First-principles data

Q: What does r²SCAN give for Au₄Rh (I4/m, No. 87)?
A: The cell volume per atom is 16.7 Å³ per atom.